We ran r2SCAN+rVV10 on C$_{14}$H$_{16}$F$_{5}$N$_{3}$O (space group P$\bar{1}$) and found that its mean Bader basin volume (C) is 8.2 Å³, its mean Bader basin volume (H) is 6.8 Å³, its mean Bader basin volume (O) is 12.0 Å³, its mean Bader basin volume (N) is 13.7 Å³ and its mean Bader basin volume (F) is 15.8 Å³.